Simulation summary

KCo2N2(001) slab (I4/mcm, tetragonal); DFT (r2SCAN); surface formation energy: 0.39 J/m^2
Pd4HgSb12 (Im-3), (110) surface; r2SCAN+rVV10; surface formation energy: 0.75 J/m^2